Computed values

With r2SCAN, we obtain for SrRhIrSi2 in I-4m2 (remark: metallic, and in good metals electrons carry most of the heat) a bulk over shear modulus of 1.26, a longitudinal sound speed of 5.11 km/s, a transverse sound speed of 3.17 km/s, a mean sound speed of 3.50 km/s, a Debye temperature of 398 K and a minimum lattice thermal conductivity of 0.93 W/(m K).
Calculations on TlSc3(BO3)4 in R32 (at 300 K) with r2SCAN yield a lattice thermal conductivity within one 100 nm grain (a) of 2.5 W/(m K), a lattice thermal conductivity within one 100 nm grain (b) of 2.5 W/(m K) and a lattice thermal conductivity within one 100 nm grain (c) of 3.0 W/(m K).
With r2SCAN, we obtain for YZn2Ga in Amm2 a states at the Fermi level per eV per atom of its element (Y 4d) of 0.68, a states at the Fermi level per eV per atom of its element (Zn 3d) of 0.011, a states at the Fermi level per eV per atom of its element (Ga 4s) of 0.027 and a states at the Fermi level per eV per atom of its element (Ga 4p) of 0.23.
With r2SCAN+rVV10, we obtain for La5Zr2S12 in C2/m a states at the Fermi level of 0.66 per eV per atom.